Simulation summary

orthorhombic Pt1 Yb1 (Pnma, orthorhombic) / DFT-r2SCAN / absorption cross section per unit volume of a small sphere in water from 400 to 700 nm: 16 μm²/μm³ / absorption cross section per unit volume of a small sphere in water from 700 to 1350 nm: 6.0 μm²/μm³
MnP-type PdGe (Pnma, orthorhombic) / DFT-r2SCAN / absorption cross section per unit volume of a small sphere in water from 400 to 700 nm: 14 μm²/μm³ / absorption cross section per unit volume of a small sphere in water from 700 to 1350 nm: 5.7 μm²/μm³
monoclinic Ca2 Ga6 Rh1 (C2/m, monoclinic) / DFT-r2SCAN / absorption cross section per unit volume of a small sphere in water from 400 to 700 nm: 13 μm²/μm³ / absorption cross section per unit volume of a small sphere in water from 700 to 1350 nm: 3.8 μm²/μm³
tetragonal Bi2 Cu2 O4 Sc1 Te2 (I4/mmm, tetragonal) / r2SCAN+rVV10 / absorption cross section per unit volume of a small sphere in water from 400 to 700 nm: 5.1 μm²/μm³ / absorption cross section per unit volume of a small sphere in water from 700 to 1350 nm: 11 μm²/μm³
antiperovskite Mn3PtN (Pm-3m, cubic) / DFT-r2SCAN / absorption cross section per unit volume of a small sphere in water from 400 to 700 nm: 14 μm²/μm³ / absorption cross section per unit volume of a small sphere in water from 700 to 1350 nm: 4.6 μm²/μm³
trigonal Ag2 Br9 Mg1 Rb3 (P-3m1, trigonal) / r2SCAN+rVV10 / absorption cross section per unit volume of a small sphere in water from 400 to 700 nm: 7.2 μm²/μm³ / absorption cross section per unit volume of a small sphere in water from 700 to 1350 nm: 26 μm²/μm³
monoclinic Ag1 Au2 Zn6 (C2/m, monoclinic) / DFT-r2SCAN / absorption cross section per unit volume of a small sphere in water from 400 to 700 nm: 17 μm²/μm³ / absorption cross section per unit volume of a small sphere in water from 700 to 1350 nm: 2.1 μm²/μm³
tetragonal In1 Sr1 Y1 (P4/nmm, tetragonal) / DFT-r2SCAN / absorption cross section per unit volume of a small sphere in water from 400 to 700 nm: 19 μm²/μm³ / absorption cross section per unit volume of a small sphere in water from 700 to 1350 nm: 6.7 μm²/μm³
Ca2Pt3Zn (R-3m) / DFT-r2SCAN / absorption cross section per unit volume of a small sphere in water from 400 to 700 nm: 18 μm²/μm³ / absorption cross section per unit volume of a small sphere in water from 700 to 1350 nm: 5.2 μm²/μm³
hexagonal Ge2 Si1 Sr2 Zn1 (P6_3/mmc, hexagonal) / DFT-r2SCAN / absorption cross section per unit volume of a small sphere in water from 400 to 700 nm: 11 μm²/μm³ / absorption cross section per unit volume of a small sphere in water from 700 to 1350 nm: 2.0 μm²/μm³
monoclinic Ru1 Y2 Zn2 (C2/m, monoclinic) / DFT-r2SCAN / absorption cross section per unit volume of a small sphere in water from 400 to 700 nm: 18 μm²/μm³ / absorption cross section per unit volume of a small sphere in water from 700 to 1350 nm: 5.3 μm²/μm³
tetragonal Ca1 P2 Rh2 (I4/mmm, tetragonal) / DFT-r2SCAN / absorption cross section per unit volume of a small sphere in water from 400 to 700 nm: 17 μm²/μm³ / absorption cross section per unit volume of a small sphere in water from 700 to 1350 nm: 4.9 μm²/μm³
orthorhombic Ba2 Ge3 (Cmcm, orthorhombic) / DFT-r2SCAN / absorption cross section per unit volume of a small sphere in water from 400 to 700 nm: 14 μm²/μm³ / absorption cross section per unit volume of a small sphere in water from 700 to 1350 nm: 10 μm²/μm³
rhombohedral C3 P1 Ti4 (R-3m, rhombohedral) / DFT-r2SCAN / absorption cross section per unit volume of a small sphere in water from 400 to 700 nm: 12 μm²/μm³ / absorption cross section per unit volume of a small sphere in water from 700 to 1350 nm: 5.5 μm²/μm³
hexagonal Ge1 La2 Ni2 P1 (P-6m2, hexagonal) / DFT-r2SCAN / absorption cross section per unit volume of a small sphere in water from 400 to 700 nm: 20 μm²/μm³ / absorption cross section per unit volume of a small sphere in water from 700 to 1350 nm: 8.2 μm²/μm³
orthorhombic Al5 Ba2 Cu3 (Ibam, orthorhombic) / DFT-r2SCAN / absorption cross section per unit volume of a small sphere in water from 400 to 700 nm: 21 μm²/μm³ / absorption cross section per unit volume of a small sphere in water from 700 to 1350 nm: 5.5 μm²/μm³
orthorhombic Pd1 Zr3 (Cmcm, orthorhombic) / DFT-r2SCAN / absorption cross section per unit volume of a small sphere in water from 400 to 700 nm: 13 μm²/μm³ / absorption cross section per unit volume of a small sphere in water from 700 to 1350 nm: 3.6 μm²/μm³
rhombohedral P1 Se1 Sn2 (R-3m, rhombohedral) / DFT-r2SCAN / absorption cross section per unit volume of a small sphere in water from 400 to 700 nm: 8.3 μm²/μm³ / absorption cross section per unit volume of a small sphere in water from 700 to 1350 nm: 5.5 μm²/μm³
monoclinic C1 O1 S2 Y4 (P2/m, monoclinic) / DFT-r2SCAN / absorption cross section per unit volume of a small sphere in water from 400 to 700 nm: 24 μm²/μm³ / absorption cross section per unit volume of a small sphere in water from 700 to 1350 nm: 19 μm²/μm³
monoclinic Au1 Ba2 Pt2 (C2/c, monoclinic) / DFT-r2SCAN / absorption cross section per unit volume of a small sphere in water from 400 to 700 nm: 16 μm²/μm³ / absorption cross section per unit volume of a small sphere in water from 700 to 1350 nm: 5.8 μm²/μm³
orthorhombic Ni1 Pd1 Se1 (Pnma, orthorhombic) / DFT-r2SCAN / absorption cross section per unit volume of a small sphere in water from 400 to 700 nm: 21 μm²/μm³ / absorption cross section per unit volume of a small sphere in water from 700 to 1350 nm: 4.8 μm²/μm³
tetragonal Cu2 Ga2 Pd1 Pt1 Ti2 (P-4m2, tetragonal) / DFT-r2SCAN / absorption cross section per unit volume of a small sphere in water from 400 to 700 nm: 11 μm²/μm³ / absorption cross section per unit volume of a small sphere in water from 700 to 1350 nm: 4.2 μm²/μm³
tetragonal Mn2 N1 Ni1 Rh1 (P4/mmm, tetragonal) / DFT-r2SCAN / absorption cross section per unit volume of a small sphere in water from 400 to 700 nm: 15 μm²/μm³ / absorption cross section per unit volume of a small sphere in water from 700 to 1350 nm: 4.8 μm²/μm³
La2FeN2 (I4/mmm) / DFT-r2SCAN / absorption cross section per unit volume of a small sphere in water from 400 to 700 nm: 15 μm²/μm³ / absorption cross section per unit volume of a small sphere in water from 700 to 1350 nm: 10 μm²/μm³
BaPd5Ga3 (Cmcm) / DFT-r2SCAN / absorption cross section per unit volume of a small sphere in water from 400 to 700 nm: 23 μm²/μm³ / absorption cross section per unit volume of a small sphere in water from 700 to 1350 nm: 5.6 μm²/μm³
monoclinic Ag4 Al7 Ba3 (C2/m, monoclinic) / DFT-r2SCAN / absorption cross section per unit volume of a small sphere in water from 400 to 700 nm: 17 μm²/μm³ / absorption cross section per unit volume of a small sphere in water from 700 to 1350 nm: 5.2 μm²/μm³
tetragonal Al3 Au4 Cu1 Y2 (P-4m2, tetragonal) / DFT-r2SCAN / absorption cross section per unit volume of a small sphere in water from 400 to 700 nm: 27 μm²/μm³ / absorption cross section per unit volume of a small sphere in water from 700 to 1350 nm: 4.3 μm²/μm³
Zr4AlPN2 (P-6m2) / DFT-r2SCAN / absorption cross section per unit volume of a small sphere in water from 400 to 700 nm: 13 μm²/μm³ / absorption cross section per unit volume of a small sphere in water from 700 to 1350 nm: 4.8 μm²/μm³
hexagonal B1 Nb1 Sn1 Ti1 (P-6m2, hexagonal) / DFT-r2SCAN / absorption cross section per unit volume of a small sphere in water from 400 to 700 nm: 10 μm²/μm³ / absorption cross section per unit volume of a small sphere in water from 700 to 1350 nm: 5.7 μm²/μm³
MgAg2Zn6 (Immm) / DFT-r2SCAN / absorption cross section per unit volume of a small sphere in water from 400 to 700 nm: 9.8 μm²/μm³ / absorption cross section per unit volume of a small sphere in water from 700 to 1350 nm: 2.6 μm²/μm³
tetragonal Ba1 Cu1 N1 (P4_2/mmc, tetragonal) / DFT-r2SCAN / absorption cross section per unit volume of a small sphere in water from 400 to 700 nm: 12 μm²/μm³ / absorption cross section per unit volume of a small sphere in water from 700 to 1350 nm: 3.7 μm²/μm³
orthorhombic Ag1 Au2 In1 Mg2 Y3 (Amm2, orthorhombic) / DFT-r2SCAN / absorption cross section per unit volume of a small sphere in water from 400 to 700 nm: 21 μm²/μm³ / absorption cross section per unit volume of a small sphere in water from 700 to 1350 nm: 5.4 μm²/μm³